First-principles data

crystal  symmetry  method  remark  result
orthorhombic AlAu$_2$BaGe  F222, No. 22  HSE06  -  unit cell volume 463.0 Å³; number of formula units Z 4; volume per atom 23.15 Å³
rutile TaO$_2$  P4$_2$/mnm, No. 136  PBEsol  -  unit cell volume (6 atoms) 69.85 Å³
orthorhombic Cu$_3$AgS$_2$  Ibam, No. 72  r2SCAN  -  unit-cell volume 456.0 Å³; number of atoms in the cell 24; volume per atom 19.00 Å³
tetragonal InZn$_2$Hf$_2$  P4/mbm, No. 127  r2SCAN  -  cell volume V (10 atoms) 184.2 Å³; volume per atom 18.42 Å³
monoclinic ordered Bi$_2$Se$_{1.5}$Te$_{1.5}$  C2/m, No. 12  r2SCAN+D3(BJ)  -  conventional cell volume 641.0 Å³; number of atoms in the cell 20
cubic BiPtY  F$\bar{4}$3m, No. 216  PBE  -  unit cell volume 305.6 Å³; number of formula units Z 4
cubic Co$_4$MnTa  F$\bar{4}$3m, No. 216  r2SCAN  -  unit cell volume (Z = 4) 295.0 Å³; volume per atom 12.29 Å³
trigonal V$_2$RuBaO$_8$  P$\bar{3}$m1, No. 164  PBEsol  -  unit-cell volume 184.4 Å³; number of atoms in the cell 12; volume per atom 15.36 Å³
tetragonal Pd$_2$CaAs$_2$  I4/mmm, No. 139  MACE-MPA-0 (machine-learned potential)  -  volume of the conventional unit cell 193.9 Å³; number of atoms in the cell 10
monoclinic AlSBr  C2/m, No. 12  rVV10  -  cell volume (12 atoms) 313.3 Å³
orthorhombic BiLa$_2$Te  Pmmm, No. 47  r2SCAN  -  unit cell volume 142.4 Å³; number of atoms in the cell 4
orthorhombic FeYSr$_2$O$_5$  Cmc2$_1$, No. 36  r2SCAN+U  -  unit cell volume (36 atoms) 517.7 Å³
Li2O  Fm-3m  r2SCAN  -  volume of the unit cell 95.60 Å³; number of atoms in the cell 12
orthorhombic Ga$_2$CdMg$_2$Sb$_2$Se$_3$  Imm2, No. 44  r2SCAN  -  volume of the unit cell (20 atoms) 561.2 Å³; volume per atom 28.06 Å³
orthorhombic Cu$_4$Ca$_3$  Cmcm, No. 63  r2SCAN  -  unit cell volume (Z = 4) 585.5 Å³
monoclinic NiRhY$_3$  P2$_1$/m, No. 11  PET-OMat-S (machine-learned potential)  -  volume of the unit cell 230.8 Å³; number of formula units Z 2
orthorhombic CuAg$_7$  Fmmm, No. 69  EAM (force field)  -  unit cell volume (Z = 4) 529.9 Å³
tetragonal MnPt  P4/mmm, No. 123  PBEsol  not the ground state  volume of the conventional unit cell 28.90 Å³; number of formula units Z 1
ZnAsP  R3m  r2SCAN  -  unit-cell volume (hexagonal axes) 158.3 Å³; number of atoms in the cell 9
rhombohedral ZnCo$_4$Si$_3$  R3, No. 146  r2SCAN  -  unit cell volume (hexagonal axes) 263.8 Å³; number of formula units Z 3; volume per atom 10.99 Å³
monoclinic W$_2$Pr$_2$O$_9$  P2$_1$/c, No. 14  r2SCAN  -  cell volume 679.6 Å³; number of formula units Z 4
tetragonal Ac$_2$CaO$_4$  I4/mmm, No. 139  LDA  -  volume of the conventional unit cell 227.1 Å³; number of atoms in the cell 14
24R-SiC  -  PBEsol  -  volume of the conventional unit cell (hexagonal axes) 496.9 Å³; number of formula units Z 24; volume per atom 10.35 Å³
calcite-type NaNO$_3$  -  PET-OMAD-S (machine-learned potential)  -  unit cell volume (hexagonal axes, Z = 6) 374.5 Å³; volume per atom 12.48 Å³
cubic ordered Si$_{0.375}$Ge$_{0.625}$  P$\bar{4}$3m, No. 215  LAK  -  conventional cell volume (8 atoms) 181.1 Å³; volume per atom 22.64 Å³
HfZrS4  P2/m  SevenNet-l3i5+D3(BJ) (machine-learned potential)  -  unit cell volume 131.1 Å³; number of formula units Z 1; volume per atom 21.85 Å³
triclinic Ti$_8$Al$_7$CuN$_{16}$  P$\bar{1}$, No. 2  r2SCAN  -  cell volume (32 atoms) 288.6 Å³
tetragonal NiMo  P4/nmm, No. 129  HISS  -  conventional cell volume 51.30 Å³; number of formula units Z 2; volume per atom 12.83 Å³
rhombohedral ordered Mg$_{0.4}$Zn$_{0.6}$Se  R3m, No. 160  r2SCAN  -  cell volume V (hexagonal axes) 723.0 Å³; number of atoms in the cell 30
Ta2Au  C2/m  PET-OMat-S (machine-learned potential)  -  unit cell volume (12 atoms) 216.1 Å³
monoclinic Mn$_{13}$Cu$_{11}$O$_{32}$  C2/m, No. 12  r2SCAN+U  -  conventional cell volume 1155 Å³; number of atoms in the cell 112
rhombohedral Cd$_3$HgS$_4$  R3m, No. 160  r2SCAN  -  unit cell volume (hexagonal axes) 615.1 Å³; number of formula units Z 3